{"compound": "Ba", "space_group": "Im-3m", "method": "r2SCAN", "cell volume V [Å³]": 131.2, "number of atoms in the cell": 2}
{"compound": "I3 Li1 Mn1", "space_group": "R3c", "method": "r2SCAN+U+rVV10", "unit-cell volume (hexagonal axes, Z = 6) [Å³]": 922.8}
{"compound": "Al2 N1 Na1 O2", "space_group": "P6₃/mmc", "method": "r2SCAN", "cell volume V [Å³]": 108.2, "number of formula units Z": 2}
{"compound": "Pd1 Pt7", "space_group": "Fm3̄m", "method": "PET-OMat-S (machine-learned potential)", "unit cell volume [Å³]": 498.0, "number of atoms in the cell": 32}